DFT results

According to r2SCAN, Tl4Cd3Mg7 (R3, No. 146) has an energy of formation of -0.04 eV/atom.
At the HSE06 level, CaSrLi2F6 (R32, No. 155) shows an energy of formation of -3.59 eV/atom.
At the PBEsol level, cubic boron monoarsenide shows an energy of formation of -0.03 eV/atom.
At the PBE level, Pb5S2I6 (C2/m, No. 12) shows an energy of formation of -0.61 eV/atom.
According to r2SCAN+rVV10, CaLiAs (Pnma, No. 62) has an energy of formation of -1.24 eV/atom.
According to PBEsol, MoHf3N4 (P-6m2, No. 187) has an energy of formation of -1.39 eV/atom.
At the r2SCANh level, TaCsB2O6 (Cm, No. 8) shows an energy of formation of -2.81 eV/atom.
At the PBE level, CuGdS2 (P21/c, No. 14) shows an energy of formation of -1.40 eV/atom.
According to r2SCAN, Hf3OsC2 (P-3m1) has an energy of formation of -0.73 eV/atom.
According to LDA, half-Heusler TiPtGe (F-43m) (remark: doubtful: it includes the strain energy of another functional's geometry) has an energy of formation of -0.91 eV/atom.
According to r2SCAN, Cd2PoSe (Pmn21, No. 31) has an energy of formation of -0.55 eV/atom.
According to LDA, Heusler SnAg2Li (Fm-3m, No. 225) has an energy of formation of -0.26 eV/atom.
At the r2SCAN+rVV10 level, BeP2O6 (beryllium polyphosphate) (I41/a, No. 88) shows an energy of formation of -2.50 eV/atom.
According to PBE, CoGd6Te2 (P-62m, No. 189) has an energy of formation of -0.69 eV/atom.
According to PET-MAD-S 1.6 (machine-learned potential), stannite-type CZGeS has an energy of formation of -0.59 eV/atom.
According to r2SCAN, Ca2W2Si2C (I4/mmm) has an energy of formation of -0.28 eV/atom.
According to r2SCAN, NaBO2 (sodium metaborate) (P21/c, No. 14) has an energy of formation of -2.40 eV/atom. Experiment gives NaBO2 (R-3c) a formation enthalpy of -975.7 kJ/mol (298 K).
At the r2SCAN+rVV10 level, Cd6Hg3S8 (C2, No. 5) shows an energy of formation of -0.59 eV/atom.
At the PBE level, D022 Ga3Nb shows an energy of formation of -0.30 eV/atom.
At the r2SCAN+rVV10 level, BaBe4F10 (I-4) shows an energy of formation of -3.56 eV/atom.
At the r2SCAN+U+rVV10 level, Cs2NaMnCl6 (P4/mmm) shows an energy of formation of -1.91 eV/atom.
According to r2SCAN+rVV10, CrSI (P42/mmc, No. 131) has an energy of formation of -0.83 eV/atom.
According to r2SCAN, ZrWRu2P2 (P21/m) has an energy of formation of -0.79 eV/atom.
According to r2SCAN, ZnCu2Na2Se3 (P63mc, No. 186) has an energy of formation of -0.75 eV/atom.
According to r2SCAN, GdYB4C4 (I422) has an energy of formation of -0.51 eV/atom.
At the r2SCAN level, ZnAg5Pm (P42/mmc, No. 131) shows an energy of formation of -0.17 eV/atom.
At the r2SCAN level, Fe3K8S8 (C2, No. 5) shows an energy of formation of -1.16 eV/atom.
According to r2SCAN+rVV10, Ag3TeSe3Cl (R3m, No. 160) has an energy of formation of -0.20 eV/atom.
According to r2SCAN, As2Te3 (P21/c) has an energy of formation of 0.01 eV/atom. When As2Te3 (C2/m) is measured, the formation enthalpy is -9 kcal/mol (298 K).
At the r2SCAN level, Na2Ti3O7 (disodium trititanate) (P21/m, No. 11) shows an energy of formation of -3.02 eV/atom. Measurements on it find a formation enthalpy of -3489.5 kJ/mol (298 K).
At the PBE level, PuB4 (plutonium tetraboride) (P4/mbm, No. 127) shows an energy of formation of -0.52 eV/atom.
At the r2SCAN level, CaRhF7 (P21) shows an energy of formation of -2.44 eV/atom.